Simulation summary

* orthorhombic BaGa2AlGe in Imm2, orthorhombic: DFT (r2SCAN) convex hull distance ΔE_hull 84 meV atom⁻¹, cohesive energy per atom 3.45 eV atom⁻¹, Fermi-level density of states 0.26 per eV per atom, Sommerfeld constant without mass enhancement 3.05 mJ/(mol K²), density 5.50 g cm⁻³
* tetragonal MnSbO in P4/nmm, tetragonal: r2SCAN+rVV10 convex hull distance ΔE_hull 142 meV atom⁻¹, cohesive energy per atom 4.18 eV atom⁻¹, Fermi-level density of states 0.26 per eV per atom, Sommerfeld constant without mass enhancement 1.83 mJ/(mol K²), density 5.50 g cm⁻³, formation energy with SOC -1.149 eV atom⁻¹
* tetragonal ZrRhGa5 in P4/mmm, tetragonal: DFT (r2SCAN) convex hull distance ΔE_hull 0.0 meV atom⁻¹, cohesive energy per atom 4.17 eV atom⁻¹, Fermi-level density of states 0.31 per eV per atom, Sommerfeld constant without mass enhancement 5.11 mJ/(mol K²), density 7.66 g cm⁻³
* TiCoSn in Pnma: DFT (r2SCAN) convex hull distance ΔE_hull 122 meV atom⁻¹, cohesive energy per atom 4.47 eV atom⁻¹, Fermi-level density of states 0.48 per eV per atom, Sommerfeld constant without mass enhancement 3.39 mJ/(mol K²), density 7.52 g cm⁻³, formation energy with SOC -0.249 eV atom⁻¹
* monoclinic La2NiSnO6 in P2_1/c, monoclinic: r2SCAN, quasi-harmonic to first order, at constant pressure, with the electrons' part, if any r2SCAN isobaric heat capacity at room temperature 207 J/(mol K)
* trigonal Sr3RuSb2O6 in P-3m1, trigonal: PBEsol+DMFT electronic specific heat coefficient Cel/T 8.84 mJ/(mol K²)
* rhombohedral Sc2MgHf2 in R-3m, rhombohedral: DFT (r2SCAN) convex hull distance ΔE_hull 59 meV atom⁻¹, cohesive energy per atom 4.46 eV atom⁻¹, Fermi-level density of states 0.86 per eV per atom, Sommerfeld constant without mass enhancement 10.20 mJ/(mol K²), density 6.68 g cm⁻³, formation energy with SOC 0.037 eV atom⁻¹
* monoclinic SrCuSi2 in P2_1/m, monoclinic: DFT (r2SCAN) convex hull distance ΔE_hull 57 meV atom⁻¹, cohesive energy per atom 4.14 eV atom⁻¹, Fermi-level density of states 0.25 per eV per atom, Sommerfeld constant without mass enhancement 2.36 mJ/(mol K²), density 4.47 g cm⁻³